CsRb2At3 in P-3m1 (+1% biaxial strain in the (0001) plane) was studied in r2SCAN meta-GGA, where its static permittivity equals 5.
CaEuRh2In4 in Amm2 was studied in r2SCAN meta-GGA, where its quadrupole coupling size (Eu) equals 211 MHz and its highest NQR line (Eu) equals 58.7 MHz.
Within r²SCAN + SOC, holes in Bi4Se5S in C2/m (remark: The undoped crystal's own electrons and holes change the coefficient by 10 μV/K or more up to 10²⁰ per cm³ at 300 K, up to 10²¹ at 600 K and up to 10²¹ at 900 K, and the second set's often at heavier doping and lower temperature too. Those values, of which some even have their sign reversed, hang on the overlap, and on giving electrons and holes the same relaxation time. r2SCAN can close a real gap. HSE06 gives these bands a gap of 0.07 eV) is found to have a Seebeck coefficient at 300 K (doping 1e+18 per cm³) of -24 μV/K, a Seebeck coefficient at 300 K (doping 1e+19 per cm³) of -9 μV/K, a Seebeck coefficient at 300 K (doping 1e+20 per cm³) of 89 μV/K and a Seebeck coefficient at 300 K (doping 1e+21 per cm³) of 62 μV/K.
Within r2SCAN meta-GGA, orthorhombic Rh3MgB in Imm2 is found to have a field gradient Vzz (Mg) of 1.38 ×10²¹ V/m², a field gradient's asymmetry (Mg) of 0.96, a quadrupole coupling size (Mg) of 6.63 MHz, a highest NQR line (Mg) of 1.77 MHz, a field gradient Vzz (B) of 0.35 ×10²¹ V/m² and a field gradient's asymmetry (B) of 0.07.
Within r²SCAN with HSE06 band edges, an iridium vacancy defect (Vac_Ir) in cubic IrAs3 (iridium triarsenide) in Im-3 (remark: further charges may be stable) is found to have a zero phonon line (electron capture at charge -2) of 0.58 eV, a relaxation energy (electron capture at charge -2) of 0.06 eV, an emission peak if radiative (electron capture at charge -2) of 0.52 eV and an emission width at 300 K (electron capture at charge -2) of 0.13 eV.
orthorhombic Ni6VTa in Pmm2 (superlattice with a 1 + 1 repeat) was studied in DFT (PBEsol), where its density of states within about 0.4 eV of the Fermi level equals 0.759 states/eV per atom.
Within r2SCAN meta-GGA, Zr3TcZn2 in P4/mmm is found to have an absorption of a small sphere in water (400 to 700 nm) of 11 μm²/μm³ and an absorption of a small sphere in water (700 to 1350 nm) of 4.4 μm²/μm³.
Within r2SCAN meta-GGA, monoclinic Cs4H4TeSSe2 in Cm is found to have a lowest optical phonon at the zone centre (negative if imaginary) of 20.73 cm⁻¹, a mean electronic relative permittivity of 2.868 and a long-wavelength refractive index (mean over directions) of 1.693.
Within r2SCAN meta-GGA, orthorhombic TaSrO3 in Pnma is found to have an elastic constant (C11) of 268 GPa, an elastic constant (C12) of 125 GPa, an elastic constant (C13) of 141 GPa, an elastic constant (C22) of 309 GPa, an elastic constant (C23) of 134 GPa and an elastic constant (C33) of 262 GPa.
monoclinic Ni4GeO6 in C2/m was studied in r²SCAN+U, where its largest atomic moment equals 1.68 μB, its magnetisation equals 0.00 T and its lead of parallel spins over the best other order equals -60 meV per magnetic atom.
Within r2SCAN meta-GGA, rhombohedral Al6AuDy2Si4 in R-3m is found to have a nearest neighbours (Al–Si) of 2.50 Å, a nearest neighbours (Au–Al) of 2.55 Å and a nearest neighbours (Dy–Si) of 2.95 Å.
Within DFT (PBEsol), Pd2PtAl in P4/mmm is found to have an elastic constant C13 of 191.0 GPa, an elastic constant C33 of 250.1 GPa, an elastic constant C44 of 103.1 GPa, a Poisson's ratio (Hill average) of 0.356, a longitudinal speed of sound in a polycrystal of 4.855 km/s and a transverse speed of sound in a polycrystal of 2.298 km/s.